monoclinic AgP₃O₈ (C2/m), (110)-oriented surface, thickness t = 12.3 Å by DFT-HSE06 => computed minimum vertical band gap 4.388 eV
monoclinic ZrSbSe₄ (C2/m) by r²SCAN+rVV10 => mean Bader atomic volume of zirconium 13.5 Å³, mean Bader atomic volume of antimony 19.3 Å³, mean Bader atomic volume of selenium 32.0 Å³